Calculations on C14 Laves phase TaFe2 with r2SCAN with spin-orbit coupling, self-consistent yield a magnetic anisotropy constant K (r²SCAN, self-consistent) of 0.56 MJ/m³ and a magnetocrystalline anisotropy energy per magnetic site in r2SCAN with self-consistent spin-orbit coupling of 0.071 meV. With r2SCAN with spin-orbit coupling, self-consistent, we obtain for Fe4CoPd6Pt7 in Pmm2 a magnetic anisotropy constant K (r²SCAN, self-consistent) of 6.05 MJ/m³ and a magnetocrystalline anisotropy energy per magnetic site in r2SCAN with self-consistent spin-orbit coupling of 1.953 meV. Calculations on Fe2Pd2Pt in I4/mmm with r2SCAN with spin-orbit coupling, self-consistent yield a magnetic anisotropy constant K (r²SCAN, self-consistent) of 3.44 MJ/m³ and a magnetocrystalline anisotropy energy per magnetic site in r2SCAN with self-consistent spin-orbit coupling of 0.755 meV.